crystal & symmetry & system & functional & remark & result \\
\hline
Bi4O4TeS & Cmmm & - & SevenNet-0 (machine-learned potential) & - & lowest optical phonon at the zone centre (negative if imaginary) -75.84 cm⁻¹ \\
Sr2Sn & Pnma & holes & r2SCAN with spin–orbit coupling & The undoped crystal's own electrons and holes change the coefficient by 10 μV/K or more up to 10¹⁸ per cm³ at 600 K and up to 10¹⁹ at 900 K, and the second set's often at heavier doping and lower temperature too. Those values, of which some even have their sign reversed, hang on the gap, and on giving electrons and holes the same relaxation time. r2SCAN usually makes a gap too narrow. HSE06 gives these bands a gap of 0.57 eV & Seebeck coefficient at 300 K (doping 1e+18 per cm³) 458 μV/K; Seebeck coefficient at 300 K (doping 1e+19 per cm³) 264 μV/K; Seebeck coefficient at 300 K (doping 1e+20 per cm³) 102 μV/K; Seebeck coefficient at 300 K (doping 1e+21 per cm³) 32 μV/K \\